Cd4MgO5 (space group I-4, No. 82); r2SCAN+rVV10; unit cell volume: 302.2 Å³; number of formula units Z: 2; volume per atom: 15.11 Å³
Ti2C (dititanium carbide) (space group Pnma, No. 62); DFT (r2SCAN); conventional cell volume (12 atoms): 158.9 Å³; volume per atom: 13.24 Å³
Pt5Rh (space group C2/m, No. 12); BEEF-vdW; unit cell volume (12 atoms): 187.9 Å³; volume per atom: 15.66 Å³
InP (indium(III) phosphide) (space group P6_3/mmc, No. 194); DFT (PBEsol); volume of the unit cell (4 atoms): 82.70 Å³